KAuSe2 [P4/mbm] | derived from G0W0 from r2SCAN | calculated abs(Eg(G0W0) − 1.7 eV): 0.11 eV
MgGe2Se2 [P-3m1], start: r²SCAN | derived from G0W0 from r2SCAN | calculated abs(Eg(G0W0) − 1.7 eV): 1.00 eV